1. triclinic Na₅Mg₃Sb₂O₁₀ (#1): HSE06, on the structure from r2SCAN+U, of the electrons alone, at long wavelengths refractive index from the HSE06 hybrid functional 1.798, birefringence at the HSE06 level 0.118
2. monoclinic Fe₇Si₄O₁₆ (#14): HSE06, on the structure from r2SCAN+U, of the electrons alone, at long wavelengths refractive index from the HSE06 hybrid functional 1.918, birefringence at the HSE06 level 0.024